DFT results

We ran r2SCAN with HSE06 band edges on the point defect Mg(Cu) in Cu₂Al₂SeS₃ [#5] and found that its E(-/+) - E_VBM is 2.40 eV and its E_CBM - E(-/+) is 0.46 eV. When the point defect Ptᵢ in Li₂PtH₆ [#225] is calculated with DD-RSH-CAM (remark: further charges may be stable), the E(0/+) - E_VBM is 3.17 eV, the E_CBM - E(0/+) is 1.74 eV, the E(-/0) - E_VBM is 4.49 eV, the E_CBM - E(-/0) is 0.42 eV, the E(2-/-) - E_VBM is 4.51 eV and the E_CBM - E(2-/-) is 0.40 eV. When the point defect N(Se) in zinc-blende MgSe is calculated with r2SCAN+rVV10 with HSE06 band edges (remark: further charges may be stable), the E(-/0) - E_VBM is 1.12 eV and the E_CBM - E(-/0) is 2.55 eV. We ran r2SCAN with HSE06 band edges on a Mg substitutional on Sm in samarium(III) iodate [P2₁/c] (remark: further charges may be stable; 4f levels left out) and found that its E(-/0) - E_VBM is 1.33 eV and its E_CBM - E(-/0) is 3.66 eV. We ran hybrid DFT (HSE06) on N on Al's site in GaAl2N3 [Cm] (site 2a at 0.67 0 0.33) (remark: further charges may be stable) and found that its E(+/2+) - E_VBM is 1.07 eV, its E_CBM - E(+/2+) is 3.61 eV, its E(0/+) - E_VBM is 2.20 eV, its E_CBM - E(0/+) is 2.49 eV, its E(-/0) - E_VBM is 2.71 eV and its E_CBM - E(-/0) is 1.98 eV. When the point defect Va(P) in Ca₃Si₈P₁₄ [#14] (at (0.16, 0.55, 0.87) on a 4e lattice site) is calculated with r2SCAN with HSE06 band edges (remark: further charges may be stable), the E(0/+) - E_VBM is 0.71 eV, the E_CBM - E(0/+) is 0.81 eV, the E(-/0) - E_VBM is 1.32 eV and the E_CBM - E(-/0) is 0.21 eV. When the point defect N(As) in Ba₃Si₂As₄ [#15] (Wyckoff position 8f (0.25, 0.2, 0.29)) is calculated with r2SCAN+rVV10 with HSE06 band edges, the E(0/+) - E_VBM is 0.13 eV and the E_CBM - E(0/+) is 1.19 eV. We ran r2SCAN with HSE06 band edges on the point defect Li(Ca) in Ba₃CaSi₂ [#72] and found that its E(-/0) - E_VBM is 0.00 eV and its E_CBM - E(-/0) is 0.34 eV. We ran r2SCAN with HSE06 band edges on the point defect Dy(Li) in K₂LiAlH₆ [#166] (remark: 4f levels left out) and found that its E(+/2+) - E_VBM is 2.15 eV, its E_CBM - E(+/2+) is 1.54 eV, its E(0/+) - E_VBM is 2.93 eV and its E_CBM - E(0/+) is 0.75 eV. When Mg on Ga's site in GaTeCl [Pnnm] is calculated with hybrid DFT (HSE06) (remark: further charges may be stable), the E(-/0) - E_VBM is 0.64 eV and the E_CBM - E(-/0) is 2.39 eV. When O vacancy in alpha-PbO [P4/nmm] is calculated with r2SCAN+rVV10 with HSE06 band edges (remark: further charges may be stable), the E(0/2+) - E_VBM is 1.35 eV and the E_CBM - E(0/2+) is 0.54 eV. When the point defect W(Ta) in argyrodite-type Ag₇TaS₆ [#7] is calculated with hybrid DFT (HSE06) (remark: further charges may be stable), the E(0/+) - E_VBM is 1.17 eV and the E_CBM - E(0/+) is 0.52 eV. When the point defect N(O) in Ba₃W₂O₉ [#167] (Wyckoff position 36f (-0.0, 0.16, 0.09)) is calculated with hybrid DFT (HSE06) (remark: further charges may be stable), the E(+/3+) - E_VBM is 1.60 eV, the E_CBM - E(+/3+) is 3.41 eV, the E(-/+) - E_VBM is 1.90 eV and the E_CBM - E(-/+) is 3.11 eV. We ran r2SCAN with HSE06 band edges on the point defect Zrᵢ in ZrF₄ [#14] (remark: further charges may be stable) and found that its E(2+/4+) - E_VBM is 5.68 eV and its E_CBM - E(2+/4+) is 2.16 eV. We ran r2SCAN with HSE06 band edges on the point defect Va(Na) in NaCuZrS₃ [#63] and found that its E(-/0) - E_VBM is 0.01 eV and its E_CBM - E(-/0) is 1.40 eV. When the point defect Sbᵢ in YSbSe₃ [#11] is calculated with hybrid DFT (HSE06) (remark: further charges may be stable), the E(0/3+) - E_VBM is 0.68 eV, the E_CBM - E(0/3+) is 0.66 eV, the E(-/0) - E_VBM is 0.87 eV and the E_CBM - E(-/0) is 0.46 eV.